First-principles data

With r2SCAN+rVV10, we obtain for a face-centered cubic Al(111)/hexagonal MoP(101̄1) junction a work of separation of 3.09 J/m², a shortest distance across of 2.48 Å and a contact potential of -0.287 eV. Calculations on I4/mmm NbPd3(112) on P-6m2 WC(10-10), fit 3 with r2SCAN+rVV10 yield a work of separation of 4.46 J/m², a shortest distance across of 2.02 Å and a contact potential of -0.572 eV.